DFT results

With DFT (r2SCAN), we obtain for η-Mo₃Co₃C a plasma frequency of 2.37 eV, a rms Fermi velocity of 1.72 ×10⁵ m/s, a resistivity times mean free path of 17.8 ×10⁻¹⁶ Ω m² and a spin polarisation of current of 25 %.

Calculations on BaPt₄Ge [No. 12] with DFT (r2SCAN) yield a plasma frequency of 2.21 eV, a rms Fermi velocity of 3.40 ×10⁵ m/s, a resistivity times mean free path of 37.0 ×10⁻¹⁶ Ω m², a lowest plasma frequency of 1.31 eV, a highest plasma frequency of 2.63 eV and a resistivity times mean free path along best axis of 28.7 ×10⁻¹⁶ Ω m².

With r2SCAN+rVV10, we obtain for Sn₄Bi [No. 14] a plasma frequency of 6.46 eV, a rms Fermi velocity of 9.65 ×10⁵ m/s, a resistivity times mean free path of 12.1 ×10⁻¹⁶ Ω m², a lowest plasma frequency of 6.29 eV, a highest plasma frequency of 6.67 eV and a resistivity times mean free path along best axis of 11.5 ×10⁻¹⁶ Ω m².

With DFT (r2SCAN), we obtain for La2Ir3AgSn4 [P-4m2] a plasma frequency of 3.76 eV, a rms Fermi velocity of 4.82 ×10⁵ m/s, a resistivity times mean free path of 17.9 ×10⁻¹⁶ Ω m², a lowest plasma frequency of 1.90 eV, a highest plasma frequency of 4.41 eV and a resistivity times mean free path along best axis of 13.0 ×10⁻¹⁶ Ω m².

Calculations on Tl3BiTe [P21/m] with r2SCAN+rVV10 yield a plasma frequency of 0.86 eV, a rms Fermi velocity of 4.00 ×10⁵ m/s, a resistivity times mean free path of 289 ×10⁻¹⁶ Ω m², a lowest plasma frequency of 0.73 eV, a highest plasma frequency of 1.01 eV and a resistivity times mean free path along best axis of 216 ×10⁻¹⁶ Ω m².

Calculations on YScInGa [P4mm] with DFT (r2SCAN) yield a plasma frequency of 3.77 eV, a rms Fermi velocity of 4.56 ×10⁵ m/s, a resistivity times mean free path of 19.3 ×10⁻¹⁶ Ω m², a lowest plasma frequency of 3.66 eV, a highest plasma frequency of 3.82 eV and a resistivity times mean free path along best axis of 19.0 ×10⁻¹⁶ Ω m².

Calculations on Sc₈As₃PTe₄ [No. 166] with DFT (r2SCAN) yield a plasma frequency of 3.44 eV, a rms Fermi velocity of 4.66 ×10⁵ m/s, a resistivity times mean free path of 20.3 ×10⁻¹⁶ Ω m², a lowest plasma frequency of 2.30 eV, a highest plasma frequency of 3.88 eV and a resistivity times mean free path along best axis of 16.0 ×10⁻¹⁶ Ω m².

With DFT (r2SCAN), we obtain for FeNiAl₁₂ [No. 38] a plasma frequency of 4.00 eV, a rms Fermi velocity of 4.62 ×10⁵ m/s, a resistivity times mean free path of 15.7 ×10⁻¹⁶ Ω m², a lowest plasma frequency of 3.95 eV, a highest plasma frequency of 4.04 eV and a resistivity times mean free path along best axis of 15.2 ×10⁻¹⁶ Ω m².

With DFT (r2SCAN), we obtain for EuNiIn₂ [No. 63] a plasma frequency of 3.72 eV, a rms Fermi velocity of 4.08 ×10⁵ m/s, a resistivity times mean free path of 16.2 ×10⁻¹⁶ Ω m², a lowest plasma frequency of 3.39 eV, a highest plasma frequency of 3.98 eV and a resistivity times mean free path along best axis of 15.0 ×10⁻¹⁶ Ω m².

With DFT (r2SCAN), we obtain for Zr₂RuZn₃ [No. 166] a plasma frequency of 4.13 eV, a rms Fermi velocity of 4.40 ×10⁵ m/s, a resistivity times mean free path of 13.3 ×10⁻¹⁶ Ω m², a lowest plasma frequency of 4.03 eV, a highest plasma frequency of 4.31 eV and a resistivity times mean free path along best axis of 12.1 ×10⁻¹⁶ Ω m².

With DFT (r2SCAN), we obtain for Ba₂RhPt₄Sb₃ [No. 115] a plasma frequency of 3.62 eV, a rms Fermi velocity of 4.55 ×10⁵ m/s, a resistivity times mean free path of 18.3 ×10⁻¹⁶ Ω m², a lowest plasma frequency of 2.44 eV, a highest plasma frequency of 4.08 eV and a resistivity times mean free path along best axis of 14.8 ×10⁻¹⁶ Ω m².

With DFT (r2SCAN), we obtain for Ba₂Pt₄Zn₃Sn [No. 115] a plasma frequency of 4.27 eV, a rms Fermi velocity of 6.04 ×10⁵ m/s, a resistivity times mean free path of 17.2 ×10⁻¹⁶ Ω m², a lowest plasma frequency of 2.43 eV, a highest plasma frequency of 4.94 eV and a resistivity times mean free path along best axis of 13.1 ×10⁻¹⁶ Ω m².

Calculations on Ni₄Ga₃Si [No. 146] with DFT (r2SCAN) yield a plasma frequency of 4.20 eV, a rms Fermi velocity of 5.81 ×10⁵ m/s, a resistivity times mean free path of 16.9 ×10⁻¹⁶ Ω m², a lowest plasma frequency of 4.15 eV, a highest plasma frequency of 4.29 eV and a resistivity times mean free path along best axis of 16.4 ×10⁻¹⁶ Ω m².

Calculations on CrPtGa [Cm] with DFT (r2SCAN) yield a plasma frequency of 4.56 eV, a rms Fermi velocity of 6.05 ×10⁵ m/s, a resistivity times mean free path of 15.1 ×10⁻¹⁶ Ω m², a lowest plasma frequency of 3.61 eV, a highest plasma frequency of 5.46 eV and a resistivity times mean free path along best axis of 11.1 ×10⁻¹⁶ Ω m².

Calculations on Nb6RuIn [Pm-3] with DFT (r2SCAN) yield a plasma frequency of 3.44 eV, a rms Fermi velocity of 3.29 ×10⁵ m/s and a resistivity times mean free path of 14.7 ×10⁻¹⁶ Ω m².

With DFT (r2SCAN), we obtain for Y₃Mg₃CuAuAl [No. 174] a plasma frequency of 3.34 eV, a rms Fermi velocity of 4.24 ×10⁵ m/s, a resistivity times mean free path of 20.3 ×10⁻¹⁶ Ω m², a lowest plasma frequency of 1.89 eV, a highest plasma frequency of 5.14 eV and a resistivity times mean free path along best axis of 8.39 ×10⁻¹⁶ Ω m².